According to DFT (PBEsol), rhombohedral SnSi₃CGe₃ in R3m has a softest optical mode frequency at q = 0 (negative if unstable) of 57.96 cm⁻¹.
At the N12 level, tetragonal Pd₂VTaSi₄ in P4/mmm shows a softest optical mode frequency at q = 0 (negative if unstable) of 60.06 cm⁻¹.
At the hybrid DFT (HSE06) level, tetragonal MgCaGe in P4/nmm shows a softest optical mode frequency at q = 0 (negative if unstable) of 111.1 cm⁻¹.
At the DFT (r2SCAN) level, KInC2O6 in R-3 (-0.8% biaxial strain in the (0001) plane) shows a softest optical mode frequency at q = 0 (negative if unstable) of 103.9 cm⁻¹, a ⟨ε_∞⟩ of 2.608, a zero-frequency electronic refractive index (directional average) of 1.615 and an optical anisotropy Δn (n_e − n_o) of -0.217.
At the DFT (r2SCAN) level, monoclinic BaCF in C2/m (+1.2% biaxial strain in the (001) plane) shows a softest optical mode frequency at q = 0 (negative if unstable) of 56.08 cm⁻¹, a ⟨ε_∞⟩ of 2.771 and a zero-frequency electronic refractive index (directional average) of 1.665.
At the DFT (r2SCAN) level, hexagonal TiGe in P6₃/mmc shows a softest optical mode frequency at q = 0 (negative if unstable) of 160.6 cm⁻¹.
At the rev-vdW-DF2 level, cubic trilithium nitride in Pm-3m shows a softest optical mode frequency at q = 0 (negative if unstable) of 265.6 cm⁻¹.
According to DFT (PBEsol), K2IrBr6 in C2/m has a softest optical mode frequency at q = 0 (negative if unstable) of 10.87 cm⁻¹.